DFT results

r2SCAN run on Cd2Mg2SSe3 [Amm2] finished: min. optical phonon freq. at Γ (imag. as negative) = 37.35 cm-1
PET-MAD-S 1.6 (machine-learned potential) run on ZrGa2-type TiAl2, under biaxial strain of -3% in the (100) plane finished: min. optical phonon freq. at Γ (imag. as negative) = 214.3 cm-1
r2SCAN run on Lu2In3Ga3N8 [P3m1], keeping the Sc2In3Ga3N8 lattice finished: min. optical phonon freq. at Γ (imag. as negative) = 31.27 cm-1
PBEsol run on HgGa2S2Se2 [C2], under +1.5% shear between [100] and [010] finished: min. optical phonon freq. at Γ (imag. as negative) = 48.85 cm-1
PBEsol run on Ge3Si [P-3m1] finished: min. optical phonon freq. at Γ (imag. as negative) = 51.73 cm-1, orientation-averaged phonon thermal conductivity at 300 K = 37.18 W/mK, phonon thermal conductivity perpendicular to the c-axis at 300 K = 42.21 W/mK, mean κ_lat of the monoisotopic crystal at T = 300 K = 41.05 W/mK
r2SCAN+D3(BJ) run on Ca6HfO8 [Fm-3m] finished: min. optical phonon freq. at Γ (imag. as negative) = 123.7 cm-1, orientationally averaged electronic relative permittivity εr,∞ = 3.398, long-wavelength refractive index n∞ averaged over polarisation directions = 1.843, optical birefringence (extraordinary minus ordinary) = 0.000
HSE03 run on fluorite-type cobalt disilicide [Fm-3m] finished: min. optical phonon freq. at Γ (imag. as negative) = 339.1 cm-1
SevenNet-l3i5 (machine-learned potential) run on BaLaZn2Si2 [P-3m1], +1% biaxial strain in the (0001) plane finished: min. optical phonon freq. at Γ (imag. as negative) = 55.45 cm-1
vdW-DF-cx run on MgHgTe2 [P-4m2] finished: min. optical phonon freq. at Γ (imag. as negative) = 23.85 cm-1
LDA run on Cd2Sn2AsBiSb2 [C2] finished: min. optical phonon freq. at Γ (imag. as negative) = 29.54 cm-1
PBEsol run on MgZnO2 [P-6m2] finished: min. optical phonon freq. at Γ (imag. as negative) = 197.2 cm-1, orientation-averaged phonon thermal conductivity at 300 K = 27.78 W/mK, phonon thermal conductivity perpendicular to the c-axis at 300 K = 22.47 W/mK, phonon thermal conductivity along the c-axis at 300 K = 38.40 W/mK, mean κ_lat of the monoisotopic crystal at T = 300 K = 28.82 W/mK
HSEsol run on MgCdTe2 [P4/mmm] finished: min. optical phonon freq. at Γ (imag. as negative) = 29.87 cm-1
WC run on half-Heusler ZrRuTe finished: min. optical phonon freq. at Γ (imag. as negative) = 189.3 cm-1
SevenNet-0 (machine-learned potential) run on SrPdZn4 [F-43m] finished: min. optical phonon freq. at Γ (imag. as negative) = 27.68 cm-1
r2SCAN run on BaAg2GeSSe3 [P1], +2% uniaxial strain along [100] finished: min. optical phonon freq. at Γ (imag. as negative) = 35.37 cm-1
rVV10 run on mercurous fluoride [I4/mmm], under 8 GPa finished: min. optical phonon freq. at Γ (imag. as negative) = 43.02 cm-1
SevenNet-l3i5 (machine-learned potential) run on Fe3Ni4Ge [P4/mmm], under 8 GPa finished: min. optical phonon freq. at Γ (imag. as negative) = 103.3 cm-1
HSE06+D3(BJ) run on TeO2 [Aea2] finished: min. optical phonon freq. at Γ (imag. as negative) = -35.09 cm-1
PBEsol run on BaSr4N2S2 [C2/m] finished: min. optical phonon freq. at Γ (imag. as negative) = 39.86 cm-1
r2SCAN+rVV10 run on Zr3SSe5 [P3m1] finished: min. optical phonon freq. at Γ (imag. as negative) = 21.31 cm-1
PBEsol run on ZrCoAs [F-43m], +2.4% biaxial strain in the (001) plane finished: min. optical phonon freq. at Γ (imag. as negative) = 198.3 cm-1, orientation-averaged phonon thermal conductivity at 300 K = 17.79 W/mK, phonon thermal conductivity perpendicular to the c-axis at 300 K = 16.88 W/mK, phonon thermal conductivity along the c-axis at 300 K = 19.60 W/mK, mean κ_lat of the monoisotopic crystal at T = 300 K = 18.33 W/mK
PBE0 run on Ag2BiGaSe4 [I-4] finished: min. optical phonon freq. at Γ (imag. as negative) = 22.82 cm-1
SevenNet-l3i5 (machine-learned potential) run on CeSnO4 [P4/mmm], under biaxial strain of -4.5% in the (001) plane finished: min. optical phonon freq. at Γ (imag. as negative) = -219.9 cm-1
r2SCAN run on Ca2HfSe4 [I4/mmm] finished: min. optical phonon freq. at Γ (imag. as negative) = -88.25 cm-1